Calculated properties

r2SCAN, harmonic predicts that orthorhombic K₂PdS [Cmcm, No. 63] has a band-edge frequency ratio f_upper/f_lower of the first phononic bandgap calculated with r2SCAN (1 if no gap exists) of 1.06, a zero-point energy (r2SCAN) of 24.7 meV atom⁻¹ and a phonon entropy at 298 K calculated with r2SCAN of 158.4 J/(mol K). r²SCAN predicts that CsKNi(CN)4 [C2/c] has a phonon contribution to the entropy (T = 50 K) of 54 J/(mol K), a phonon contribution to the entropy (T = 100 K) of 125 J/(mol K), a phonon contribution to the entropy (T = 200 K) of 231 J/(mol K), a phonon contribution to the entropy (T = 298 K) of 309 J/(mol K), a phonon contribution to the entropy (T = 600 K) of 465 J/(mol K) and a phonon contribution to the entropy (T = 1000 K) of 591 J/(mol K).